DFT results

| Compound | Space group | Functional | Interband imaginary permittivity ε″ at 3 eV | Interband imaginary permittivity ε″ at 5 eV |
|---|---|---|---|---|
| SrSc4Pt5 | P4/mmm | DFT-r2SCAN | 4.1 | 14 |